First-principles data

When Ag2CuC3N3S3 [Cm, monoclinic] is calculated with r2SCAN, the unit cell volume (Z = 2) is 492.5 Å³. When AlPS4 [P-42c] is calculated with r²SCAN+D3(BJ), the unit cell volume (12 atoms) is 286.3 Å³.